Simulation summary

crystal, method, renormalized bandgap at 300 K with phonons from r²SCAN [eV]
chalcopyrite magnesium silicon phosphide, "HSE06's gap, shifted by Allen-Heine-Cardona theory (r2SCAN) and a learned potential's expansion (of a structure that only it relaxed)", 1.86